Computed values

Task: estimate the r2SCAN+rVV10 result for Cs2Hg3Br8 (space group C2/m, #12).
Answer: Cs 5p PDOS per atom integrated over occupied states 6.0, DOS-weighted average of E − E_VBM over occupied Cs 5p states -6.57 eV, Hg 5d PDOS per atom integrated over occupied states 9.9, DOS-weighted average of E − E_VBM over occupied Hg 5d states -5.38 eV, Br 4p PDOS per atom integrated over occupied states 5.6 and DOS-weighted average of E − E_VBM over occupied Br 4p states -1.09 eV

Q: What does r2SCAN give for La8In (space group C2/m, #12)?
A: The In 5p PDOS per atom integrated over occupied states is 2.1 and the band center ε_5p − EF of occupied In states is -1.33 eV.

Task: estimate the r2SCAN result for Ag3AmF8 (space group C2/m).
Answer: Ag 4d PDOS per atom integrated over occupied states 9.7, DOS-weighted average of E − E_VBM over occupied Ag 4d states -1.53 eV, Am 6d PDOS per atom integrated over occupied states 1.0, DOS-weighted average of E − E_VBM over occupied Am 6d states -5.04 eV, Am 5f PDOS per atom integrated over occupied states 5.8 and DOS-weighted average of E − E_VBM over occupied Am 5f states -1.74 eV

Q: What does r2SCAN+U give for LiFeMo2O8 (space group P-1, #2)?
A: The Fe 3d PDOS per atom integrated over occupied states is 5.6, the DOS-weighted average of E − E_VBM over occupied Fe 3d states is -5.53 eV, the Mo 4d PDOS per atom integrated over occupied states is 3.4, the DOS-weighted average of E − E_VBM over occupied Mo 4d states is -3.78 eV, the O 2p PDOS per atom integrated over occupied states is 4.8 and the DOS-weighted average of E − E_VBM over occupied O 2p states is -2.26 eV.

Q: What does r2SCAN give for SrCaBiSbO6 (space group P222, #16)?
A: The Bi 6s PDOS per atom integrated over occupied states is 1.8, the DOS-weighted average of E − E_VBM over occupied Bi 6s states is -8.14 eV, the Bi 6p PDOS per atom integrated over occupied states is 1.3, the DOS-weighted average of E − E_VBM over occupied Bi 6p states is -4.56 eV, the Sb 5s PDOS per atom integrated over occupied states is 0.7 and the DOS-weighted average of E − E_VBM over occupied Sb 5s states is -8.38 eV.

Q: What does r2SCAN give for NiCuIn3 (space group Imma)?
A: The Ni 3d PDOS per atom integrated over occupied states is 9.0, the band center ε_3d − EF of occupied Ni states is -1.83 eV, the Cu 3d PDOS per atom integrated over occupied states is 9.7, the band center ε_3d − EF of occupied Cu states is -3.70 eV, the In 5s PDOS per atom integrated over occupied states is 1.1 and the band center ε_5s − EF of occupied In states is -6.20 eV.

Task: estimate the r2SCAN result for Na4OIBr (space group I4mm, #107).
Answer: O 2p PDOS per atom integrated over occupied states 5.4, DOS-weighted average of E − E_VBM over occupied O 2p states -0.22 eV, I 5p PDOS per atom integrated over occupied states 5.7, DOS-weighted average of E − E_VBM over occupied I 5p states -2.60 eV, Br 4p PDOS per atom integrated over occupied states 5.7 and DOS-weighted average of E − E_VBM over occupied Br 4p states -2.90 eV

Q: What does r2SCAN give for LiTaH4 (space group P4/mmm)?
A: The Ta 5d PDOS per atom integrated over occupied states is 4.1, the band center ε_5d − EF of occupied Ta states is -3.44 eV, the H 1s PDOS per atom integrated over occupied states is 1.2 and the band center ε_1s − EF of occupied H states is -5.52 eV.

Q: What does r2SCAN+rVV10 give for Y4Cu3Bi8 (space group P-4m2, #115)?
A: The Y 4d PDOS per atom integrated over occupied states is 2.1, the band center ε_4d − EF of occupied Y states is -2.46 eV, the Cu 3d PDOS per atom integrated over occupied states is 9.8, the band center ε_3d − EF of occupied Cu states is -3.37 eV, the Bi 6s PDOS per atom integrated over occupied states is 1.7 and the band center ε_6s − EF of occupied Bi states is -11.15 eV.

Task: estimate the r2SCAN+rVV10 result for La6Sn2NF (space group Fm-3m).
Answer: Sn 5p PDOS per atom integrated over occupied states 2.9, band center ε_5p − EF of occupied Sn states -2.08 eV, N 2p PDOS per atom integrated over occupied states 3.7, band center ε_2p − EF of occupied N states -3.82 eV, F 2p PDOS per atom integrated over occupied states 5.3 and band center ε_2p − EF of occupied F states -9.04 eV

Task: estimate the r2SCAN result for LaCo12B6 (space group R-3m, #166).
Answer: La 5d PDOS per atom integrated over occupied states 2.2, band center ε_5d − EF of occupied La states -3.08 eV, La 4f PDOS per atom integrated over occupied states 0.2, band center ε_4f − EF of occupied La states -1.88 eV, Co 3d PDOS per atom integrated over occupied states 7.8 and band center ε_3d − EF of occupied Co states -2.28 eV

Task: estimate the r2SCAN+rVV10 result for SrLa2SbN (space group P4/mmm).
Answer: Sb 5p PDOS per atom integrated over occupied states 4.0, band center ε_5p − EF of occupied Sb states -3.03 eV, N 2p PDOS per atom integrated over occupied states 4.1 and band center ε_2p − EF of occupied N states -3.25 eV